First-principles data

Ta2C (P-3m1)
functional: DFT (PBEsol)
total magnetic moment: 0.00 μB per formula unit

calcite-type NiCO3
functional: DFT (PBEsol)
magnetic moment per formula unit: 0.00 μB

Hf2Mn3Fe (R-3m)
functional: OFR2
remark: other calculations of this phase find no net moment
net moment per formula unit: 3.68 μB

Sr3GeNb2O10 (Cmcm)
functional: DFT (r2SCAN)
net magnetisation per formula unit: 0.00 μB

Nb5VS8 (Pbam)
functional: DFT (r2SCAN)
total magnetic moment: 0.00 μB per formula unit

Na2VI3F (Immm)
functional: hybrid DFT (HSE06)
remark: another spin order may be lower
total magnetic moment: 3.00 μB/formula unit

Hf3AuN (R-3c)
functional: DFT (PBE)
magnetic moment: 0.00 μB/formula unit

RuFeCoGa (P4/nmm)
functional: DFT (r2SCAN)
remark: another spin order may be lower
magnetic moment: 4.45 μB/formula unit

MnReSb8 (P1)
functional: DFT (PBEsol)
remark: another spin order may be lower
total magnetic moment per formula unit: 1.59 μB

Cu5FeF8 (R-3m)
functional: PBE+U
total spin moment: 0.00 μB/formula unit

PbFe12O19 (P63/mmc)
functional: r2SCANh
magnetic moment: 20.00 μB/formula unit

LaCe2MoN5 (I4/mcm)
functional: DFT (r2SCAN)
total magnetization: 0.00 μB per formula unit